Within DFT (r2SCAN), AgPdO(PO4) (P-1) is found to have a phonon entropy at 50 K of 16.8 J/(mol K), a phonon entropy at 100 K of 49.6 J/(mol K), a phonon entropy at 200 K of 112.0 J/(mol K), a phonon entropy at 298 K of 163.2 J/(mol K), a phonon entropy at 600 K of 276.8 J/(mol K) and a phonon entropy at 1000 K of 372.0 J/(mol K). Ca3V2O7 (I4/mmm) (with the lattice vectors of Sr3V2O7) was studied in PBEsol+DMFT, where its Sommerfeld coefficient γ equals 19.00 mJ/(mol K²). TaCoGe (Pnma) was studied in DFT (r2SCAN), where its E_hull equals 111 meV atom⁻¹, its cohesive energy equals 5.88 eV atom⁻¹, its electronic density of states at the Fermi level N(EF) equals 0.22 per eV per atom, its bare Sommerfeld coefficient equals 1.59 mJ/(mol K²), its theoretical density equals 12.56 g/cc and its ΔEf with SOC equals -0.363 eV atom⁻¹. Within DFT (r2SCAN), NbNiAl (Imma) is found to have an E_hull of 0.0 meV atom⁻¹, a cohesive energy of 5.39 eV atom⁻¹, an electronic density of states at the Fermi level N(EF) of 0.53 per eV per atom, a bare Sommerfeld coefficient of 3.75 mJ/(mol K²) and a theoretical density of 7.06 g/cc. Within PBEsol+DMFT, HfVZnGa (F222) is found to have a Sommerfeld coefficient γ of 12.668 mJ/(mol K²). Within DFT (r2SCAN), antiperovskite Sc3SnC is found to have a molar heat capacity at constant volume at 50 K of 21.0 J/(mol K), a molar heat capacity at constant volume at 100 K of 57.5 J/(mol K), a molar heat capacity at constant volume at 200 K of 93.5 J/(mol K), a molar heat capacity at constant volume at 298 K of 107.5 J/(mol K), a molar heat capacity at constant volume at 600 K of 120.0 J/(mol K) and a molar heat capacity at constant volume at 1000 K of 123.0 J/(mol K). Within r²SCAN+rVV10, Ba2Cd2As3 (C2/m) is found to have a molar heat capacity at constant volume at 50 K of 85.4 J/(mol K), a molar heat capacity at constant volume at 100 K of 139.3 J/(mol K), a molar heat capacity at constant volume at 200 K of 164.5 J/(mol K), a molar heat capacity at constant volume at 298 K of 170.1 J/(mol K), a molar heat capacity at constant volume at 600 K of 173.6 J/(mol K) and a molar heat capacity at constant volume at 1000 K of 174.3 J/(mol K). Within PBEsol+DMFT, RuCo5 (P-62m) is found to have a Sommerfeld coefficient γ of 36.666 mJ/(mol K²). Within a learned potential, harmonic, at constant volume, without any electrons' part, on a structure that the potential relaxed and DFT didn't, Ca3P2F4 (Pmm2) is found to have a lattice specific heat Cv at 298 K (harmonic phonons, ML potential) of 196.2 J/(mol K). Ba4Se2IBr (P2/m) was studied in r²SCAN+rVV10, where its E_hull equals 15 meV atom⁻¹, its cohesive energy equals 4.24 eV atom⁻¹, its electronic density of states at the Fermi level N(EF) equals 0.46 per eV per atom, its bare Sommerfeld coefficient equals 8.72 mJ/(mol K²), its theoretical density equals 5.11 g/cc and its ΔEf with SOC equals -2.078 eV atom⁻¹. Cd4ZnTe5 (R3m) was studied in r²SCAN+rVV10, harmonic, at constant volume, where its molar heat capacity at constant volume at 298 K (harmonic, r²SCAN) equals 243 J/(mol K). La3NiSn3 (C2/m) was studied in DFT (r2SCAN), where its E_hull equals 26 meV atom⁻¹, its cohesive energy equals 4.53 eV atom⁻¹, its electronic density of states at the Fermi level N(EF) equals 0.63 per eV per atom, its bare Sommerfeld coefficient equals 10.43 mJ/(mol K²), its theoretical density equals 6.99 g/cc and its ΔEf with SOC equals -0.787 eV atom⁻¹. Within DFT (r2SCAN), Ca2Ir2In (C2/c) is found to have an E_hull of 33 meV atom⁻¹, a cohesive energy of 4.69 eV atom⁻¹, an electronic density of states at the Fermi level N(EF) of 0.58 per eV per atom, a bare Sommerfeld coefficient of 6.85 mJ/(mol K²), a theoretical density of 8.59 g/cc and a ΔEf with SOC of -0.512 eV atom⁻¹. Sc3Al5O12 (Ia-3d) (element: Sc) was studied in a learned potential, harmonic, at constant volume, without any electrons' part, on a structure that the potential relaxed and DFT didn't, where its lattice specific heat Cv at 298 K (harmonic phonons, ML potential) equals 334 J/(mol K). Within DFT (r2SCAN), Li4Ce3Sn4 (Immm) is found to have an E_hull of 0.0 meV atom⁻¹, a cohesive energy of 3.54 eV atom⁻¹, an electronic density of states at the Fermi level N(EF) of 0.33 per eV per atom, a bare Sommerfeld coefficient of 8.5 mJ/(mol K²), a theoretical density of 5.71 g/cc and a ΔEf with SOC of -0.702 eV atom⁻¹. Within r²SCAN+rVV10, TaSeCl (P21/m) is found to have an E_hull of 32 meV atom⁻¹, a cohesive energy of 5.31 eV atom⁻¹, an electronic density of states at the Fermi level N(EF) of 0.18 per eV per atom, a bare Sommerfeld coefficient of 1.26 mJ/(mol K²), a theoretical density of 7.26 g/cc and a ΔEf with SOC of -1.190 eV atom⁻¹. Within DFT (r2SCAN), Sc2Pd4ZnSn (R-3m) is found to have an E_hull of 6 meV atom⁻¹, a cohesive energy of 4.49 eV atom⁻¹, an electronic density of states at the Fermi level N(EF) of 0.34 per eV per atom, a bare Sommerfeld coefficient of 6.40 mJ/(mol K²), a theoretical density of 8.73 g/cc and a ΔEf with SOC of -0.841 eV atom⁻¹. Mg5PdAu2In2 (P4/mbm) was studied in DFT (r2SCAN), where its E_hull equals 70 meV atom⁻¹, its cohesive energy equals 2.84 eV atom⁻¹, its electronic density of states at the Fermi level N(EF) equals 0.30 per eV per atom, its bare Sommerfeld coefficient equals 7.1 mJ/(mol K²), its theoretical density equals 7.00 g/cc and its ΔEf with SOC equals -0.418 eV atom⁻¹. MgNi2O4 (Pnma) was studied in r²SCAN+U, where its E_hull equals 84 meV atom⁻¹, its electronic density of states at the Fermi level N(EF) equals 0.15 per eV per atom, its bare Sommerfeld coefficient equals 2.45 mJ/(mol K²) and its theoretical density equals 5.47 g/cc. Within DFT (r2SCAN), Sc5YN6 (Pmmm) is found to have a lowest zone-center optical phonon frequency (negative if imaginary) of 133.6 cm^-1, a mean linear expansion coefficient α at 300 K of 8.113 ×10⁻⁶ K⁻¹, a thermodynamic Grüneisen parameter γth at 300 K of 1.851, a Cp(300 K) of 234.5 J/(mol K) and a S at 298.15 K of 200.5 J/(mol K). MoRh3Co2 (P-6m2) was studied in PBEsol+DMFT, where its Sommerfeld coefficient γ equals 75.72 mJ/(mol K²). Within PBEsol+DMFT, TiAgSi2 (P4/nmm) is found to have a Sommerfeld coefficient γ of 4.324 mJ/(mol K²). Within DFT (r2SCAN), MnCo3Al2 (P4/mmm) is found to have a phonon entropy at 50 K of 3.6 J/(mol K), a phonon entropy at 100 K of 25.2 J/(mol K), a phonon entropy at 200 K of 85.2 J/(mol K), a phonon entropy at 298 K of 133.8 J/(mol K), a phonon entropy at 600 K of 231.0 J/(mol K) and a phonon entropy at 1000 K of 306.0 J/(mol K). PrAu2In4 (Pnma) was studied in DFT (r2SCAN) (remark: 4f levels left out), where its E_hull equals 7 meV atom⁻¹, its electronic density of states at the Fermi level N(EF) equals 0.28 per eV per atom, its bare Sommerfeld coefficient equals 4.62 mJ/(mol K²), its theoretical density equals 10.16 g/cc and its ΔEf with SOC equals -0.535 eV atom⁻¹.